DFT results

According to MACE-MPA-0 (machine-learned potential), Cu<sub>2</sub>CdSiS<sub>3</sub>Se (Cm) has a bulk modulus of 65 GPa.